Calculated properties

AMSET without the carriers' screening of phonons (r2SCAN's bands fitted to HSE06's, with spin-orbit coupling) run on AlInO3 (P63/mmc) finished: fraction of electron scattering due to polar phonons in the pure crystal at 900 K = 99 %, AMSET n-type PF_best/PF_worst at 900 K and the optimal doping for the best axis = 1.0, (S²σ)_max along the best-performing axis (n-type, T = 900 K, AMSET) = 2.8 μW/(cm K²), electrical conductivity σ calculated with AMSET for 10¹⁹ cm⁻³ electron doping at 900 K = 25 S/cm, electron drift mobility μ computed using AMSET at a carrier density of 10¹⁹ cm⁻³ and 900 K = 16 cm²/(V s)